- Mo3WS4Se4 in No. 6: r2SCAN+D3(BJ) cell volume 230.6 Å³, number of formula units Z 1
- Hf3TaP4 in No. 156: BEEF-vdW cell volume 140.4 Å³, number of atoms in the cell 8
- ZrTi3Ag2Cu2 in No. 107: r2SCAN cell volume 260.9 Å³, number of formula units Z 2
- SbOF3 in No. 63: r2SCAN+rVV10 cell volume 254.6 Å³, number of atoms in the cell 20
- CsC7P in C2/m: r2SCAN+rVV10 cell volume (36 atoms) 537.5 Å³, volume per atom 14.93 Å³
- galena (PbS) in No. 225: CHGNet 0.3.0 (machine-learned potential) cell volume 217.2 Å³, number of atoms in the cell 8
- SiB3CP3 in No. 156: r2SCAN cell volume 91.60 Å³, number of atoms in the cell 8, volume per atom 11.45 Å³
- BAs in No. 187: rev-vdW-DF2 cell volume (4 atoms) 73.27 Å³
- HfZrSe2Te2 in No. 8: r2SCAN+D3(BJ) cell volume (12 atoms) 337.0 Å³
- LaAlO3 in No. 140: MACE-MPA-0 (machine-learned potential) cell volume 223.2 Å³, number of atoms in the cell 20
- Zn5SSe2Te2 in No. 160: Stillinger-Weber (force field) cell volume (hexagonal axes, 30 atoms) 737.4 Å³, volume per atom 24.58 Å³
- B4NPAs2 in No. 25: PBE+D3(BJ) cell volume (8 atoms) 118.0 Å³
- Ti2CuSb3 in No. 115: r2SCAN cell volume (6 atoms) 118.5 Å³
- CaC2 in No. 166: r2SCAN cell volume (hexagonal axes) 152.2 Å³, number of atoms in the cell 9
- Fe5Co4Ni in No. 123: MACE-MPA-0 (machine-learned potential) cell volume 116.9 Å³, number of atoms in the cell 10
- ilmenite-type CuVO3 in No. 148: r2SCAN cell volume (hexagonal axes, 30 atoms) 295.8 Å³
- BaScSiP3 in No. 63: r2SCAN+rVV10 cell volume (24 atoms) 547.0 Å³, volume per atom 22.79 Å³
- Sb3AsTe6 in No. 26: r2SCAN+rVV10 cell volume 655.6 Å³, number of formula units Z 2
- ScN in No. 194: LDA cell volume (4 atoms) 51.52 Å³
- Co2PBr in P-6m2: rev-vdW-DF2 cell volume 218.8 Å³, number of formula units Z 3, volume per atom 18.23 Å³
- CaAlGaSe4 in I-4: PET-MAD-S 1.6 (machine-learned potential) cell volume 376.7 Å³, number of atoms in the cell 14, volume per atom 26.91 Å³
- BiOS in No. 139: r2SCAN+rVV10 cell volume (Z = 4) 223.4 Å³
- SiGe in No. 51: PW91 cell volume 88.44 Å³, number of formula units Z 2
- Ag2Ga2TeSe3 in C2: r2SCAN cell volume 420.2 Å³, number of formula units Z 2
- Zr2CN in No. 123: PBEsol cell volume 146.7 Å³, number of formula units Z 3, volume per atom 12.22 Å³
- KSrBi2O6 in Pmc21: r2SCAN cell volume (Z = 2) 301.2 Å³
- VCl3 in No. 148: MS2 cell volume (hexagonal axes) 594.5 Å³, number of formula units Z 6, volume per atom 24.77 Å³
- CaAg3Ga3 in P21/m: PBEsol cell volume (14 atoms) 256.8 Å³
- TiCuZnAl in Pmmm: r2SCAN cell volume 56.92 Å³, number of atoms in the cell 4
- CaLaIrZn in C2: HSE06 cell volume (Z = 2) 199.6 Å³, volume per atom 24.95 Å³
- Hf2GeS4Se2 in No. 8: rVV10 cell volume (18 atoms) 429.6 Å³
- tetragonal NaTaO3: r2SCAN cell volume 118.8 Å³, number of formula units Z 2